r²SCAN gives NaInSe₂ (R3̄m, no. 166) a m*_DOS (electrons) of 0.81 m0, a conduction band effective density of states N_c at 300 K of 1.8e+19 cm^-3, a ΔE to next CB of 2.70 eV, a hole effective mass m_p* of 0.74 m0, a density of states effective mass of holes of 4.2 m0 and a N_v at 300 K of 2.2e+20 cm^-3.
r2SCAN+rVV10 predicts that 6H-PbI₂ has a m*_DOS (electrons) of 0.48 m0, a conduction band effective density of states N_c at 300 K of 8.4e+18 cm^-3, a ΔE to next CB of 0.01 eV, a hole effective mass m_p* of 1.1 m0, a density of states effective mass of holes of 1.1 m0 and a N_v at 300 K of 2.7e+19 cm^-3.
r2SCAN+U gives Mn2VF6 (P42/mnm) a m*_DOS (electrons) of 0.56 m0, a conduction band effective density of states N_c at 300 K of 1e+19 cm^-3, a CB1–CB2 separation within the CBM spin channel of 1.16 eV, a density of states effective mass of holes of 26 m0, a N_v at 300 K of 3.4e+21 cm^-3 and a separation of the two highest valence bands in the VBM spin channel of 0.05 eV.
r²SCAN gives K₃NpF₆ (P2₁/c, no. 14) a m*_DOS (electrons) of 0.36 m0, a conduction band effective density of states N_c at 300 K of 5.4e+18 cm^-3, a CB1–CB2 separation within the CBM spin channel of 0.37 eV, an exchange splitting between the conduction band minima of the two spin channels of 0.13 eV, a density of states effective mass of holes of 30 m0 and a N_v at 300 K of 4.1e+21 cm^-3.
r2SCAN+rVV10 gives Cs₂LiInBi₂ (Ibam, no. 72) a m*_DOS (electrons) of 0.63 m0, a conduction band effective density of states N_c at 300 K of 1.2e+19 cm^-3, a ΔE to next CB of 0.13 eV, a hole effective mass m_p* of 0.51 m0, a density of states effective mass of holes of 0.65 m0 and a N_v at 300 K of 1.3e+19 cm^-3.
r²SCAN gives Ca₂InGaS₅ (Cmc2₁, no. 36) a m*_DOS (electrons) of 0.59 m0, a conduction band effective density of states N_c at 300 K of 1.2e+19 cm^-3, a ΔE to next CB of 0.30 eV, a hole effective mass m_p* of 1.9 m0, a density of states effective mass of holes of 4.1 m0 and a N_v at 300 K of 2.1e+20 cm^-3.
r²SCAN gives Tl₂PuO₂F₄ (C2/m, no. 12) a m*_DOS (electrons) of 18 m0, a conduction band effective density of states N_c at 300 K of 2e+21 cm^-3, a CB1–CB2 separation within the CBM spin channel of 0.26 eV, an exchange splitting between the conduction band minima of the two spin channels of 0.35 eV, a density of states effective mass of holes of 20 m0 and a N_v at 300 K of 2.2e+21 cm^-3.
r2SCAN+rVV10 predicts that Yb2Te5O13 (P-1) has a m*_DOS (electrons) of 23 m0, a conduction band effective density of states N_c at 300 K of 2.8e+21 cm^-3, a CB1–CB2 separation within the CBM spin channel of 0.32 eV, a hole effective mass m_p* of 3.9 m0, an in-plane hole effective mass of 5.0 m0 and a density of states effective mass of holes of 4.8 m0.
r2SCAN+rVV10 gives BiF₅ (C2/c, no. 15) a m*_DOS (electrons) of 0.96 m0, a conduction band effective density of states N_c at 300 K of 2.4e+19 cm^-3, a ΔE to next CB of 1.24 eV, a hole effective mass m_p* of 14 m0, a density of states effective mass of holes of 30 m0 and a N_v at 300 K of 4.1e+21 cm^-3.
r²SCAN predicts that AgTaF₆ (C2/m, no. 12) has a m*_DOS (electrons) of 5.4 m0, a conduction band effective density of states N_c at 300 K of 3.2e+20 cm^-3, a ΔE to next CB of 0.07 eV, a hole effective mass m_p* of 3.8 m0, a density of states effective mass of holes of 7.5 m0 and a N_v at 300 K of 5.1e+20 cm^-3.
r2SCAN+U+rVV10 gives CsMoBr₆ (C2/c, no. 15) a m*_DOS (electrons) of 1.4 m0, a conduction band effective density of states N_c at 300 K of 4e+19 cm^-3, a CB1–CB2 separation within the CBM spin channel of 0.00 eV, an exchange splitting between the conduction band minima of the two spin channels of 1.50 eV, a hole effective mass m_p* of 2.7 m0 and a density of states effective mass of holes of 2.0 m0.
r²SCAN gives Au(BF₄)F (P4/n, no. 85) a m*_DOS (electrons) of 8.7 m0, a conduction band effective density of states N_c at 300 K of 6.4e+20 cm^-3, a CB1–CB2 separation within the CBM spin channel of 0.00 eV, a hole effective mass m_p* of 0.78 m0, a density of states effective mass of holes of 7.3 m0 and a N_v at 300 K of 5e+20 cm^-3.
r2SCAN+U predicts that Mn₃VO₈ (Cmc2₁, no. 36) has a m*_DOS (electrons) of 11 m0, a conduction band effective density of states N_c at 300 K of 9.6e+20 cm^-3, a CB1–CB2 separation within the CBM spin channel of 0.00 eV, a hole effective mass m_p* of 13 m0, a density of states effective mass of holes of 15 m0 and a N_v at 300 K of 1.5e+21 cm^-3.
r2SCAN+U gives Sr₃MnSi₂O₈ (P3̄m1, no. 164) a m*_DOS (electrons) of 0.44 m0, a conduction band effective density of states N_c at 300 K of 7.4e+18 cm^-3, a CB1–CB2 separation within the CBM spin channel of 0.67 eV, a hole effective mass m_p* of 5.2 m0, a density of states effective mass of holes of 9.9 m0 and a N_v at 300 K of 7.8e+20 cm^-3.
r²SCAN predicts that CaGe₇N₁₀ (Pc, no. 7) has a m*_DOS (electrons) of 0.29 m0, a conduction band effective density of states N_c at 300 K of 3.9e+18 cm^-3, a ΔE to next CB of 1.29 eV, a hole effective mass m_p* of 10 m0, a density of states effective mass of holes of 11 m0 and a N_v at 300 K of 9.1e+20 cm^-3.
r²SCAN gives Tl2PbMo2O8 (R-3m) a m*_DOS (electrons) of 5.7 m0, a conduction band effective density of states N_c at 300 K of 3.4e+20 cm^-3, a ΔE to next CB of 0.00 eV, a hole effective mass m_p* of 2.2 m0, a density of states effective mass of holes of 5.9 m0 and a N_v at 300 K of 3.6e+20 cm^-3.
r2SCAN+rVV10 gives Sr₄Sb₂O (P2₁/m, no. 11) a m*_DOS (electrons) of 0.27 m0, a conduction band effective density of states N_c at 300 K of 3.5e+18 cm^-3, a ΔE to next CB of 0.10 eV, a hole effective mass m_p* of 0.51 m0, a density of states effective mass of holes of 0.79 m0 and a N_v at 300 K of 1.8e+19 cm^-3.
r2SCAN+U gives Mn₂SnF₈ (C2/m, no. 12) a m*_DOS (electrons) of 0.58 m0, a conduction band effective density of states N_c at 300 K of 1.1e+19 cm^-3, a CB1–CB2 separation within the CBM spin channel of 1.59 eV, a hole effective mass m_p* of 7.3 m0, a density of states effective mass of holes of 8.5 m0 and a N_v at 300 K of 6.2e+20 cm^-3.
r2SCAN+rVV10 gives Rb₂GeCl₆ (Fm3̄m, no. 225) a m*_DOS (electrons) of 0.51 m0, a conduction band effective density of states N_c at 300 K of 9.2e+18 cm^-3, a ΔE to next CB of 4.31 eV, a hole effective mass m_p* of 2.0 m0, a density of states effective mass of holes of 7.6 m0 and a N_v at 300 K of 5.2e+20 cm^-3.
r²SCAN predicts that Y₂Ge₂O₇ (P1̄, no. 2) has a m*_DOS (electrons) of 0.48 m0, a conduction band effective density of states N_c at 300 K of 8.3e+18 cm^-3, a ΔE to next CB of 1.11 eV, a hole effective mass m_p* of 15 m0, a density of states effective mass of holes of 11 m0 and a N_v at 300 K of 8.7e+20 cm^-3.
r²SCAN gives SrAu(SeO₃)₂ (C2/c, no. 15) a m*_DOS (electrons) of 12 m0, a conduction band effective density of states N_c at 300 K of 1e+21 cm^-3, a CB1–CB2 separation within the CBM spin channel of 0.00 eV, a hole effective mass m_p* of 45 m0, a density of states effective mass of holes of 17 m0 and a N_v at 300 K of 1.8e+21 cm^-3.
r²SCAN predicts that LiPbGaF6 (P312) has a m*_DOS (electrons) of 0.95 m0, a conduction band effective density of states N_c at 300 K of 2.3e+19 cm^-3, a ΔE to next CB of 1.17 eV, a hole effective mass m_p* of 1.2 m0, a density of states effective mass of holes of 1.9 m0 and a N_v at 300 K of 6.5e+19 cm^-3.
r2SCAN+rVV10 gives BaMgSbH (P3m1) a m*_DOS (electrons) of 1.5 m0, a conduction band effective density of states N_c at 300 K of 4.6e+19 cm^-3, a ΔE to next CB of 1.05 eV, a hole effective mass m_p* of 0.67 m0, a density of states effective mass of holes of 0.69 m0 and a N_v at 300 K of 1.4e+19 cm^-3.
r²SCAN gives Ca₂NbWN₅ (Cmc2₁, no. 36) a m*_DOS (electrons) of 3.0 m0, a conduction band effective density of states N_c at 300 K of 1.3e+20 cm^-3, a ΔE to next CB of 0.00 eV, a hole effective mass m_p* of 1.8 m0, a density of states effective mass of holes of 3.3 m0 and a N_v at 300 K of 1.5e+20 cm^-3.
r²SCAN gives Eu2SiO4 (Pnma) a m*_DOS (electrons) of 0.29 m0, a conduction band effective density of states N_c at 300 K of 4e+18 cm^-3, a CB1–CB2 separation within the CBM spin channel of 0.60 eV, an exchange splitting between the conduction band minima of the two spin channels of 0.62 eV, a density of states effective mass of holes of 35 m0 and a N_v at 300 K of 5.1e+21 cm^-3.
r2SCAN+U predicts that KNi₃AlSi₃O₁₀(OH)₂ (P1, no. 1) has a m*_DOS (electrons) of 0.34 m0, a conduction band effective density of states N_c at 300 K of 5e+18 cm^-3, a CB1–CB2 separation within the CBM spin channel of 0.62 eV, an exchange splitting between the conduction band minima of the two spin channels of 0.06 eV, a hole effective mass m_p* of 3.4 m0 and a density of states effective mass of holes of 3.7 m0.
r²SCAN gives Ca₂Pd₃O₈ (C2/m, no. 12) a m*_DOS (electrons) of 4.3 m0, a conduction band effective density of states N_c at 300 K of 2.2e+20 cm^-3, a ΔE to next CB of 0.28 eV, a hole effective mass m_p* of 13 m0, a density of states effective mass of holes of 20 m0 and a N_v at 300 K of 2.2e+21 cm^-3.
r2SCAN+rVV10 gives Cs₂NaAmBr₆ (Fm3̄m, no. 225) a m*_DOS (electrons) of 2.5 m0, a conduction band effective density of states N_c at 300 K of 1e+20 cm^-3, a CB1–CB2 separation within the CBM spin channel of 3.48 eV, an exchange splitting between the conduction band minima of the two spin channels of 2.65 eV, a hole effective mass m_p* of 5.4 m0 and a density of states effective mass of holes of 7.2 m0.
r2SCAN+U predicts that PbMn(SO₄)₂ (P4₃2₁2, no. 96) has a m*_DOS (electrons) of 6.8 m0, a conduction band effective density of states N_c at 300 K of 4.4e+20 cm^-3, a CB1–CB2 separation within the CBM spin channel of 0.00 eV, a hole effective mass m_p* of 4.5 m0, a density of states effective mass of holes of 12 m0 and a N_v at 300 K of 1e+21 cm^-3.
r²SCAN predicts that In(SO₄)(OH) (C2/c, no. 15) has a m*_DOS (electrons) of 0.46 m0, a conduction band effective density of states N_c at 300 K of 7.9e+18 cm^-3, a ΔE to next CB of 3.20 eV, a hole effective mass m_p* of 2.1 m0, a density of states effective mass of holes of 2.3 m0 and a N_v at 300 K of 8.7e+19 cm^-3.
r2SCAN+rVV10 gives C₁₇H₁₁ClO₂ (P2₁, no. 4) a m*_DOS (electrons) of 7.6 m0, a conduction band effective density of states N_c at 300 K of 5.2e+20 cm^-3, a ΔE to next CB of 0.00 eV, a hole effective mass m_p* of 17 m0, a density of states effective mass of holes of 15 m0 and a N_v at 300 K of 1.5e+21 cm^-3.
r²SCAN gives Sr₃EuZr₄O₁₂ (Pm, no. 6) a m*_DOS (electrons) of 0.70 m0, a conduction band effective density of states N_c at 300 K of 1.5e+19 cm^-3, a CB1–CB2 separation within the CBM spin channel of 0.01 eV, an exchange splitting between the conduction band minima of the two spin channels of 0.04 eV, a density of states effective mass of holes of 37 m0 and a N_v at 300 K of 5.7e+21 cm^-3.